Computed values

[DFT-r2SCAN] LaPdAu (P-62m): bulk elastic modulus = 92 GPa
[DFT-r2SCAN] VNi3Ga2 (P4/mmm): real part of the dielectric function at 633 nm = 1.9, imaginary part of the dielectric function at 633 nm = 17
[r²SCAN+rVV10] C8H9CuN5O3S (P-1): magnetic moment = 0.04 Bohr magnetons per atom
[DFT-r2SCAN] ZrTi2Ga (P4/mmm): DOS(E_F) = 0.57 per eV per atom
[r²SCAN+rVV10] C32H32N2 (P-1): electron effective mass m* = 4.90 m_0
[r²SCAN+rVV10] KGdMgS3 (P21/m): DOS effective mass m_d* of the conduction band = 2.1 m_0, 300 K effective density of conduction-band states N_C = 7.4e+19 cm^-3, ΔE to next CB (same spin) = 0.04 eV, m_h* = 2.6 m_0, effective hole mass for density of states calculations = 4.2 m_0, effective density of states in the valence band at 300 K = 2.1e+20 cm^-3
[rev-vdW-DF2] CuCN (P6mm): lowest zone-center optical phonon frequency (negative if imaginary) = 198.8 cm⁻¹
[r²SCAN+rVV10] a-C0.95Si0.05 (2.289 g/cm3) (remark: a learned potential made the glass): specific heat capacity in the harmonic approximation at 100 K = 0.147 J/(g K), specific heat capacity in the harmonic approximation at 150 K = 0.297 J/(g K), specific heat capacity in the harmonic approximation at 200 K = 0.458 J/(g K), specific heat capacity in the harmonic approximation at 250 K = 0.616 J/(g K), specific heat capacity in the harmonic approximation at 300 K = 0.764 J/(g K), specific heat capacity in the harmonic approximation at 400 K = 1.02 J/(g K)
[DFT-HSE06] AgCu5 (P4/mmm) (remark: without LO-TO splitting): maximum zone-center phonon frequency (no LO-TO splitting) = 226 cm⁻¹
[DFT-r2SCAN] largely disordered Al3Os gate on amorphous Al2O3 (remark: a learned potential made the glass): work function Φ of the detached electrode = 4.128 eV, W_sep (unrelaxed) = 2.439 J m⁻²
[r²SCAN+rVV10] CsCuPo (C2/m): energy above the convex hull = 77 meV per atom, E_coh per atom = 3.02 eV per atom, crystal density = 6.20 g/cm3, formation energy with SOC = -0.498 eV per atom
[r²SCAN with HSE06 band edges] tetragonal As2O5, H interstitial defect (H_i), in equilibrium with the host's decomposition products (remark: further charges may be stable): defect formation energy at mid-gap = 0.07 eV
[LAK] CdPbTeO6 (P312) (remark: doubtful): harmonic mean of the directional hole effective masses = 4.837 m_0
[DFT-r2SCAN] V5W2Mo4 (C2/m): worst-axis resistivity scaling figure of merit ρ_0 × λ = 10.3 ×10⁻¹⁶ Ω m²
[DFT-r2SCAN] HfCrC (P-62m): interband part of Im ε(ω) at a photon energy of 3 eV = 16, interband part of Im ε(ω) at a photon energy of 5 eV = 12
[DFT-r2SCAN] Y3SiSe2 (Immm): V/N = 24.5 Å³ per atom